Computed values

* YAlTe₂ (space group Pm, #6), calculated at 600 K: r2SCAN+rVV10 lattice thermal conductivity 1.9 W/(m·K), lattice thermal conductivity κl in the absence of isotopic disorder 1.9 W/(m·K), phonon thermal conductivity κph in grains of size 100 nm 1.6 W/(m·K), lattice heat diffusivity 1.2 mm²/s, CV per unit volume 1.55 MJ/(m³ K), heat-capacity-weighted mean anharmonic linewidth relative to frequency (%) 4.2
* GaN, Siᵢ diffusion, wurtzite, q = +4: CCSD(T) embedded in RPA+ (remark: In r2SCAN another form that isn't compact lies up to 0.1 eV below the one that the barrier counts from; this method missed its lab check) diffusion barrier in the (0 0 1) plane 2.01 eV
* Ba4CaF10 (space group I4/m): r²SCAN √⟨u²⟩ per Cartesian component for Ba at 298 K 0.090 Å, √⟨u²⟩ per Cartesian component for Ca at 298 K 0.096 Å, √⟨u²⟩ per Cartesian component for F at 298 K 0.114 Å
* Ti₄AgAu (space group P4/mmm, #123): r²SCAN electronic DOS at the Fermi energy 0.43 per eV per atom
* CaRhPdSn (space group F-43m): r²SCAN bulk modulus B0 112 GPa
* La₂ZnIn₃ (space group Fmmm, #69): r²SCAN average Bader volume of La 25.4 Å3, average Bader volume of Zn 22.5 Å3, average Bader volume of In 30.1 Å3
* HfZrMoPd (space group P4mm, #99): r²SCAN calculated band gap 0.00 eV
* Ru₂TaSi (space group I4/mmm, #139): r²SCAN density of states at the Fermi level with spin-orbit coupling 0.38 per eV per atom, binding energy per atom relative to free atoms (SOC included) 6.65 eV atom⁻¹
* InGaZnO₄ (space group P2/m, #10), defect pair of Li on the Zn site and an In vacancy defect, ordered alloy structure: HSE (remark: Li_Zn–v_In(+1) can rearrange into a lower defect; the host may rearrange around Li_Zn–v_In(+1); a lower state of Li_Zn–v_In(+1) may be missing; Li_Zn–v_In(0) can rearrange into a lower defect; the host may rearrange around Li_Zn–v_In(0); Li_Zn–v_In can rearrange into a lower defect) charge-state transition level (0/+) referenced to the VBM 0.36 eV, donor ionization energy (0/+) 2.63 eV
* anatase HfO2 (space group I41/amd): HSE high-frequency dielectric constant 3.65, optical index n 1.91, birefringence 0.014, sub-gap reflectivity R 0.098, electronic polarizability volume 4.71 Å³ per formula unit [lab value: HfO2 (phase not stated): electronic permittivity 4 (refractive index squared), refractive index 1.95 (infrared)]
* HgBeS2 (space group Pna21): r²SCAN (remark: signs depend on the cell's orientation) second-order nonlinear coefficient d33 -38.4 pm/V, second-order nonlinear coefficient d32 18.0 pm/V, second-order nonlinear coefficient d31 8.96 pm/V
* Sr₃O(OH)₄ (space group P3̄m1, #164): r2SCAN+rVV10 volume 13.5 Å³/atom
* Hf₂Ni₂Ga (space group Cmmm, #65): r²SCAN formation energy per atom -0.54 eV atom⁻¹
* C22H16F6O2S2 (space group P-1): r2SCAN+rVV10 K/μ 2.70, longitudinal acoustic velocity 3.28 km/s, transverse acoustic velocity 1.64 km/s, vm 1.83 km/s, Debye characteristic temperature 251 K, minimal lattice thermal conductivity (k_min) 0.77 W/(m·K)
* Ti6O (space group P-31c): SCAN near-Fermi-level density of states (DOS, window half-width ≈ 0.4 eV) 0.761 states/eV per atom
* Li₂PbZrF₈ (space group I4̄, #82): r²SCAN calculated lowest direct bandgap 5.64 eV, calculated electronic band gap Eg with SOC included 5.38 eV
* Gd₂SCl₄ (space group C2/c, #15), calculated at 300 K: r²SCAN frequency at 50% cumulative lattice thermal conductivity for 100 nm grains 42 cm⁻¹, frequency at 90% cumulative lattice thermal conductivity for 100 nm grains 141 cm⁻¹
* Bi₃TeCl₇ (space group P3m1, #156): HSE calculated band gap 3.06 eV
* SrLaIn₆ (space group P4/mmm, #123): r²SCAN unscreened free-electron (Drude) plasma energy 5.73 eV, lowest bare plasma energy over all polarisations 5.68 eV, energy of the lowest-lying plasmon 11.58 eV, plasmonic quality factor −ε1/ε2 at 633 nm 1.2, solar absorptance of an opaque sample 24 %, visible light transmittance of a 10 nm film 24 %
* In4GeSb2Te (space group I-42m), (211) surface: r2SCAN+rVV10 surface energy γ 0.61 J/m^2
* CaCuN (space group P4₂/mmc, #131), calculated at 600 K: r²SCAN κ-weighted median phonon group velocity for transport along the least conductive direction 2.1 km/s, median τph (heat carriers, lowest-κ direction) 3.9 ps
* Bi₂Te₃ (space group R3̄c, #167): r2SCAN+D4 lowest zone-centre optic mode frequency (negative when imaginary) 12.98 cm⁻¹
* NaMgCrCl6 (space group P-31c): r2SCAN+U magnetisation μ0M 0.17 T
* In₃AsP₂ (space group Cc, #9), H interstitial: r2SCAN+rVV10 with HSE06 band edges charge-state transition level (0/+) referenced to the VBM 1.06 eV, donor ionization energy (0/+) 0.01 eV